DFT results

Task: estimate the PET-OMat-S (machine-learned potential) result for MnIrPt<sub>6</sub> (I4/mmm).
Answer: cell volume 245.3 Å³, number of formula units Z 2 and volume per atom 15.33 Å³

Task: estimate the r2SCAN result for TlScO<sub>2</sub> (Pmmn).
Answer: unit cell volume (8 atoms) 127.8 Å³ and volume per atom 15.97 Å³

Task: estimate the r2SCAN result for BeB<sub>2</sub> (Fmm2).
Answer: unit-cell volume (12 atoms) 91.68 Å³

Task: estimate the r2SCAN result for ThCo5 (P6/mmm).
Answer: volume of the unit cell (Z = 1) 84.78 Å³

Task: estimate the r2SCAN+SOC result for MoIr (P-6m2).
Answer: volume of the conventional unit cell 29.49 Å³ and number of formula units Z 1

Task: estimate the r2SCAN+rVV10 result for RbTlTcBr<sub>6</sub> (C2/c).
Answer: volume of the unit cell (Z = 4) 1287 Å³

Q: What does HSE06 give for Tb<sub>3</sub>GaS<sub>2</sub> (Immm)?
A: The unit cell volume is 273.1 Å³ and the number of atoms in the cell is 12.

Q: What does LDA give for P2Se3 (P-3m1)?
A: The unit cell volume (Z = 1) is 100.1 Å³.